Simulation summary

[r2SCAN+rVV10] orthorhombic Ba2CuTeS5 in Cmc2_1: formation energy = -1.1 eV/atom